First-principles data

r²SCAN+rVV10 and r²SCAN gives Ge(SO4)2 (C2/c) a strongest Raman line of 322 cm-1, a strongest Raman line percent of area of 26, a strongest Raman line efficiency of 100 ×10⁻⁹ per cm per sr, a total Raman efficiency of 380 ×10⁻⁹ per cm per sr and a mean electronic permittivity of 2.50.
r²SCAN+rVV10 and r²SCAN gives orthorhombic InLiSe2 a strongest Raman line of 160 cm-1, a strongest Raman line percent of area of 52, a strongest Raman line efficiency of 1400 ×10⁻⁹ per cm per sr, a total Raman efficiency of 2700 ×10⁻⁹ per cm per sr and a mean electronic permittivity of 5.31.
DFT-r2SCAN predicts that defect chalcopyrite Ga2ZnS4 (I-4) has a strongest Raman line of 231 cm-1, a strongest Raman line percent of area of 60, a strongest Raman line efficiency of 1000 ×10⁻⁹ per cm per sr, a total Raman efficiency of 1700 ×10⁻⁹ per cm per sr and a mean electronic permittivity of 5.51.
DFT-r2SCAN predicts that VCoGe (F-43m) has a strongest Raman line of 257 cm-1, a strongest Raman line percent of area of 76, a strongest Raman line efficiency of 16000 ×10⁻⁹ per cm per sr, a total Raman efficiency of 21000 ×10⁻⁹ per cm per sr and a mean electronic permittivity of 24.94.
DFT-r2SCAN predicts that RhSbO4 (I41md) has a strongest Raman line of 771 cm-1, a strongest Raman line percent of area of 52, a strongest Raman line efficiency of 2400 ×10⁻⁹ per cm per sr, a total Raman efficiency of 4600 ×10⁻⁹ per cm per sr and a mean electronic permittivity of 6.71.